r2SCAN+SOC gives rhombohedral VMo4 (R-3m) a cell volume V (hexagonal axes, 15 atoms) of 227.0 Å³ and a volume per atom of 15.13 Å³.
PET-MAD-S 1.6 (machine-learned potential) gives rhombohedral HgCdSTe (R3m) a unit cell volume (hexagonal axes) of 365.3 Å³ and a number of atoms in the cell of 12.
DFT (PBEsol) predicts that HfNb3P4 (Pm-3m) has a unit cell volume (Z = 1) of 129.7 Å³.
r2SCAN+rVV10 gives B1 CdO a unit cell volume (8 atoms) of 104.4 Å³.
MACE-MPA-0 (machine-learned potential) gives Tm2CdS4 thiospinel a unit cell volume of 1408 Å³, a number of atoms in the cell of 56 and a volume per atom of 25.14 Å³.
DFT (PBEsol) predicts that tetragonal W4Mo5 (I4/mmm) has a volume of the unit cell of 278.7 Å³ and a number of formula units Z of 2.
r2SCAN meta-GGA gives cubic InGa3N4 (P-43m) a unit cell volume (8 atoms) of 99.33 Å³.
SevenNet-0+D3(BJ) (machine-learned potential) gives HfZrO4 (C2/m) a volume of the unit cell of 357.0 Å³ and a number of atoms in the cell of 24.